MS0 gives an In(Zn) center in intermetallic HfCu4Zn4 (space group I4/mmm, #139) (1 in every 12 substituted) an electronic density of states near the Fermi level (within about 0.4 eV) of 0.317 states/eV per atom.
r²SCAN predicts that intermetallic Ti3Ni5 (space group Amm2, #38) has an electronic density of states near the Fermi level (within about 0.4 eV) of 0.826 states/eV per atom.